At the DFT (r2SCAN) level, recoil-free γ-ray resonance absorption by tin-119 in intermetallic CaLaSn [#139] shows an isomer shift against CaSnO3 or SnO2 (Sn) of 1.81 mm/s, a quadrupole splitting (Sn) of 0.06 mm/s, a field gradient Vzz (Sn) of -0.68 ×10²¹ V/m² and a field gradient's asymmetry (Sn) of 0.00.